Na3CaCe2S6 (C2/m, No. 12) by r2SCAN -> E_above_hull 0.0 meV/atom, cohesive energy per atom 4.60 eV per atom, Fermi-level density of states 0.89 per eV per atom, Sommerfeld constant without mass enhancement 25.2 mJ/(mol K²), theoretical density 3.38 g/cm3
Ru6CuP4 (P-6m2) by r2SCAN -> E_above_hull 80 meV/atom, cohesive energy per atom 5.45 eV per atom, Fermi-level density of states 0.37 per eV per atom, Sommerfeld constant without mass enhancement 9.7 mJ/(mol K²), theoretical density 9.00 g/cm3
ordered TiGe0.25Si1.75 (P-1, No. 2) by r2SCAN -> 50 K vibrational entropy 1.5 J/(mol K), 100 K vibrational entropy 11.1 J/(mol K), 200 K vibrational entropy 38.7 J/(mol K), 298 K vibrational entropy 62.4 J/(mol K), 600 K vibrational entropy 110.4 J/(mol K), 1000 K vibrational entropy 147.6 J/(mol K)
LaMgInBi3 (P2_1/m, No. 11) by r2SCAN+rVV10 -> E_above_hull 61 meV/atom, cohesive energy per atom 3.21 eV per atom, Fermi-level density of states 0.26 per eV per atom, Sommerfeld constant without mass enhancement 3.60 mJ/(mol K²), theoretical density 8.08 g/cm3, SOC-corrected formation energy -0.465 eV per atom
La3In2Al2 (C2/m, No. 12) by r2SCAN -> E_above_hull 53 meV/atom, cohesive energy per atom 3.95 eV per atom, Fermi-level density of states 0.70 per eV per atom, Sommerfeld constant without mass enhancement 11.55 mJ/(mol K²), theoretical density 5.58 g/cm3
Lu5FeAg4 (P4/mmm, No. 123) by PBEsol+DMFT -> γ 23.11 mJ/(mol K²)
P2H4I3 (C2/c, No. 15) by r2SCAN+rVV10 -> E_above_hull 90 meV/atom, cohesive energy per atom 2.34 eV per atom, Fermi-level density of states 0.04 per eV per atom, Sommerfeld constant without mass enhancement 0.72 mJ/(mol K²), theoretical density 3.58 g/cm3, SOC-corrected formation energy -0.026 eV per atom
protactinium oxytribromide (PaOBr3) (C2/m, No. 12) by r2SCAN+rVV10 -> 50 K vibrational entropy 43.0 J/(mol K), 100 K vibrational entropy 92.5 J/(mol K), 200 K vibrational entropy 160.0 J/(mol K), 298 K vibrational entropy 204.5 J/(mol K), 600 K vibrational entropy 287.5 J/(mol K), 1000 K vibrational entropy 350.5 J/(mol K)